First-principles data

When RbMoF4 (rubidium molybdenum fluoride) in P2_1/c (temperature: 300) is calculated with DFT (r2SCAN) (remark: without scattering by spins), the largest principal value of the r2SCAN BTE lattice thermal conductivity tensor at room temperature is 0.69 W/m·K, the Tr(κ_L)/3 of the isotopically pure material at room temperature (BTE, r2SCAN functional) is 0.56 W/m·K, the r2SCAN-BTE κ_l ∥ a at room temperature is 0.41 W/m·K, the b-axis κ_l at room temperature obtained by solving the BTE with the r²SCAN functional is 0.60 W/m·K and the lattice thermal conductivity κ_L in the c direction at room temperature from the phonon BTE with the r2SCAN functional is 0.64 W/m·K.
We ran PBEsol+DMFT on intermetallic CrPd12 in Im-3 (remark: not the ground state) and found that its theoretical energy gap is 0.00 eV.
When intermetallic ScCu3Al2 in P-3m1 is calculated with DFT (r2SCAN), the total magnetic moment per atom is 0.00 μB/atom.
We ran DFT (LDA) on Nb6Ga2C (niobium gallium carbide) in P4/mmm and found that its electronic DOS in a window of about ±0.2 eV centered on the Fermi energy is 0.660 states/eV per atom.
We ran DFT (r2SCAN) on HgAs2S4 in P1 and found that its ΔE_f is -0.14 eV atom⁻¹.
We ran r2SCAN + spin-orbit coupling on Ti2Co4Al3 in P-3m1 and found that its spin part of the magnetisation is 0.41 T.
When Cr2VI6 (chromium vanadium iodide) in C2/m is calculated with r2SCAN+U+rVV10, the electron effective mass parallel to the layers is 1.3 m_e, the electron DOS mass m_de is 2.8 m_e, the effective conduction band density of states (300 K) is 1.2e+20 cm⁻³, the separation between the lowest conduction band and the next one of the same spin is 0.00 eV, the energy distance to the bottom of the conduction band of opposite spin is 1.79 eV and the valence-band hole effective mass is 1.2 m_e.
When intermetallic Ba4Pt in Cmce is calculated with r2SCAN+rVV10, the resistivity × MFP, worst axis is 92.9 ×10⁻¹⁶ Ω m² and the transport spin polarisation is 5 %.
When intermetallic TiPd6Au5 in Cmmm is calculated with DFT (r2SCAN), the electric field gradient V_zz at Ti is 0.63 ×10²¹ V/m², the Ti-site field-gradient asymmetry parameter is 0.07, the magnitude of the Ti quadrupole coupling constant is 3.78 MHz and the max. NQR freq. (Ti) is 0.809 MHz.
We ran DFT (r2SCAN) on Zn2Sn2SbP3 in C2 and found that its ε_∞ (r2SCAN) is 12.45.
We ran DFT (r2SCAN) on intermetallic NiPt2Zn in Cmmm and found that its abs(m_spin) on Ni (SOC) is 0.87 Bohr magnetons, its abs(m_spin) on Pt (SOC) is 0.17 Bohr magnetons and its total spin magnetic moment with spin-orbit coupling is 1.11 μB per formula unit.
We ran DFT (r2SCAN) on Zr3PbO (zirconium lead oxide) in Cmcm and found that its shear modulus μ is 42.9 GPa, its elastic modulus (E) is 117 GPa, its Poisson's ratio is 0.36, its ρ is 8.84 g/cm3, its modulus of hydrostatic compression is 135 GPa and its universal elastic anisotropy index is 1.2.